Computed values

[r²SCAN+rVV10] orthorhombic CH₅N₃ (No. 19): valence-band separation E_v1 − E_v2 = 0.00 eV